First-principles data

| Crystal | Symmetry | System | Method | Result |
|---|---|---|---|---|
| WO3 | Pm-3m | - | PET-OMat-S (machine-learned potential) | lowest optical phonon at the zone centre (negative if imaginary) 86.79 cm⁻¹ |
| Sr2AgBiS4 | Cmmm | - | r2SCAN | volume 25.2 Å³/atom |
| Th-Fe compound ThFe12 | P6/mmm | - | r2SCAN | largest atomic moment 2.99 μB; magnetisation 2.04 T; size of the spin polarisation at Fermi level 46 %; lead of parallel spins over the best other order 66 meV per magnetic atom |
| AuAg2Sb | P3m1 | - | PBEsol | lowest optical phonon at the zone centre (negative if imaginary) 23.75 cm⁻¹ |
| potassium nickel oxide (KNiO2) | I-42d | - | r2SCAN+U | theoretical least direct gap 1.89 eV |
| lead hafnium sulfide (Pb2HfS4) | Cmce | - | r2SCAN+rVV10 | volume 24.9 Å³/atom |
| ZrOTe | P4/nmm | - | HSE06 | theoretical least direct gap 1.50 eV |
| Na-Sr-Zn-Bi compound Na2SrZnBi2 | R-3m | - | HSE06 | theoretical least direct gap 1.07 eV; density 4.81 g/cm³; energy above competing phases 82 meV/atom |
| Hf-Ir-Be compound HfIrBe | P-62m | - | r2SCAN | volume 15.1 Å³/atom |
| fluorite-type CoSi2 | Fm-3m | - | PBE | theoretical band gap 0.00 eV |
| In3PSb2 | Imm2 | - | PBEsol | formation energy -0.09 eV/atom |
| ScInGaN3 | P3m1 | +2.25% biaxial strain in the (0001) plane | PW91 | theoretical smallest direct gap 1.602 eV |